With HSE06, we obtain for Sc3S4 (space group I4/mmm) (+1.6% biaxial strain in the (100) plane, other dimensions held) a calculated band gap E$_{g}$ of 0.0 eV. Calculations on Pt$_{4}$La$_{3}$Sb$_{4}$ (space group Immm) with r²SCAN yield a calculated band gap E$_{g}$ of 0.0 eV. Calculations on GaAl$_{4}$As$_{3}$Bi$_{2}$ (space group R3m) with B1WC yield a calculated band gap E$_{g}$ of 0.4 eV. With HSE06, we obtain for anti-bixbyite Ca$_{3}$N$_{2}$ a calculated band gap E$_{g}$ of 2.0 eV. Experimentally, it has a band gap of 1.55 eV (α, anti-bixbyite). Calculations on CuPtMo$_{6}$ (space group Pm$\bar{3}$) with HSE03 yield a calculated band gap E$_{g}$ of 0.0 eV. With GAM, we obtain for Sc$_{4}$Ga$_{2}$N$_{3}$P$_{3}$ (space group P3m1) a calculated band gap E$_{g}$ of 0.6 eV. Calculations on Li2AgBr2Cl (space group Cmc21) with r2SCAN+rVV10 yield a calculated band gap E$_{g}$ of 3.6 eV. With r²SCAN, we obtain for Sn$_{2}$InAlBa$_{4}$As$_{2}$ (space group Pm) a calculated band gap E$_{g}$ of 0.2 eV. With HSE06, we obtain for C16H14O5 (space group P-1) a calculated band gap E$_{g}$ of 2.5 eV. With LDA, we obtain for the (11-20) surface of InSbO3 (space group R3m) (11.9 Å film) (remark: doubtful: the cells may differ in a second way, such as a distortion that only some of them made, so their differences needn't come from the stated change) a calculated band gap E$_{g}$ of 2.6 eV. With r²SCAN, we obtain for Na2ZnSnO4 (space group P2/m) a calculated band gap E$_{g}$ of 2.3 eV. Calculations on CoBaO$_{2}$ (space group P3$_{1}$21) with HSE06 yield a calculated band gap E$_{g}$ of 2.6 eV.